First-principles data

formula	space group	functional	volume of the unit cell (Z = 1) [Å³]	volume per atom [Å³]
In2AlP2As	P3m1, #156	GFN1-xTB (tight binding)	148.8	24.79